Calculated properties

r2SCAN run on Cu2CdSiSe3S (Cm) finished: heat capacity Cv at 50 K = 67.2 J/(mol K), heat capacity Cv at 100 K = 124.0 J/(mol K), heat capacity Cv at 200 K = 169.6 J/(mol K), heat capacity Cv at 298 K = 184.0 J/(mol K), heat capacity Cv at 600 K = 195.2 J/(mol K), heat capacity Cv at 1000 K = 198.4 J/(mol K)
r2SCAN run on Co2MnAl (Fm-3m) finished: heat capacity Cv at 50 K = 8.4 J/(mol K), heat capacity Cv at 100 K = 39.2 J/(mol K), heat capacity Cv at 200 K = 75.2 J/(mol K), heat capacity Cv at 298 K = 87.6 J/(mol K), heat capacity Cv at 600 K = 96.4 J/(mol K), heat capacity Cv at 1000 K = 98.4 J/(mol K)
r2SCAN run on Ni3Sn-type MoRh₃ finished: heat capacity Cv at 50 K = 18.8 J/(mol K), heat capacity Cv at 100 K = 58.4 J/(mol K), heat capacity Cv at 200 K = 86.4 J/(mol K), heat capacity Cv at 298 K = 93.2 J/(mol K), heat capacity Cv at 600 K = 98.0 J/(mol K), heat capacity Cv at 1000 K = 99.2 J/(mol K)
r2SCAN run on LaSbF₈ (P2₁/m) finished: heat capacity Cv at 50 K = 54 J/(mol K), heat capacity Cv at 100 K = 111 J/(mol K), heat capacity Cv at 200 K = 177 J/(mol K), heat capacity Cv at 298 K = 207 J/(mol K), heat capacity Cv at 600 K = 237 J/(mol K), heat capacity Cv at 1000 K = 245 J/(mol K)
r2SCAN run on RhAsSe (P2₁3) finished: heat capacity Cv at 50 K = 11.7 J/(mol K), heat capacity Cv at 100 K = 39.0 J/(mol K), heat capacity Cv at 200 K = 62.4 J/(mol K), heat capacity Cv at 298 K = 68.7 J/(mol K), heat capacity Cv at 600 K = 73.2 J/(mol K), heat capacity Cv at 1000 K = 74.4 J/(mol K)
r2SCAN+U run on SrV₂(P₂O₇)₂ (P1̄) finished: heat capacity Cv at 50 K = 48 J/(mol K), heat capacity Cv at 100 K = 130 J/(mol K), heat capacity Cv at 200 K = 256 J/(mol K), heat capacity Cv at 298 K = 334 J/(mol K), heat capacity Cv at 600 K = 449 J/(mol K), heat capacity Cv at 1000 K = 494 J/(mol K)
r2SCAN+rVV10 run on Ca₄Bi₂Te (I4̄2d) finished: heat capacity Cv at 50 K = 79.1 J/(mol K), heat capacity Cv at 100 K = 134.4 J/(mol K), heat capacity Cv at 200 K = 162.4 J/(mol K), heat capacity Cv at 298 K = 168.7 J/(mol K), heat capacity Cv at 600 K = 172.9 J/(mol K), heat capacity Cv at 1000 K = 174.3 J/(mol K)
r2SCAN run on ZrNi₂P₂ (I4/mmm) finished: heat capacity Cv at 50 K = 24.5 J/(mol K), heat capacity Cv at 100 K = 60.5 J/(mol K), heat capacity Cv at 200 K = 97.5 J/(mol K), heat capacity Cv at 298 K = 110.5 J/(mol K), heat capacity Cv at 600 K = 121.0 J/(mol K), heat capacity Cv at 1000 K = 123.5 J/(mol K)
r2SCAN run on Hf3TiN4 (R-3m) finished: heat capacity Cv at 50 K = 28.8 J/(mol K), heat capacity Cv at 100 K = 71.2 J/(mol K), heat capacity Cv at 200 K = 125.6 J/(mol K), heat capacity Cv at 298 K = 156.8 J/(mol K), heat capacity Cv at 600 K = 186.4 J/(mol K), heat capacity Cv at 1000 K = 194.4 J/(mol K)
r2SCAN run on PdCrTiO₆ (P4₂nm) finished: heat capacity Cv at 50 K = 13.5 J/(mol K), heat capacity Cv at 100 K = 52.2 J/(mol K), heat capacity Cv at 200 K = 123.3 J/(mol K), heat capacity Cv at 298 K = 163.8 J/(mol K), heat capacity Cv at 600 K = 206.1 J/(mol K), heat capacity Cv at 1000 K = 216.9 J/(mol K)
r2SCAN+rVV10 run on CdPo (F4̄3m) finished: heat capacity Cv at 50 K = 30.8 J/(mol K), heat capacity Cv at 100 K = 43.2 J/(mol K), heat capacity Cv at 200 K = 48.0 J/(mol K), heat capacity Cv at 298 K = 49.0 J/(mol K), heat capacity Cv at 600 K = 49.6 J/(mol K), heat capacity Cv at 1000 K = 49.8 J/(mol K)
r2SCAN+rVV10 run on Ba₃SrS₄ (Cmmm) finished: heat capacity Cv at 50 K = 74.4 J/(mol K), heat capacity Cv at 100 K = 142.4 J/(mol K), heat capacity Cv at 200 K = 181.6 J/(mol K), heat capacity Cv at 298 K = 191.2 J/(mol K), heat capacity Cv at 600 K = 197.6 J/(mol K), heat capacity Cv at 1000 K = 198.4 J/(mol K)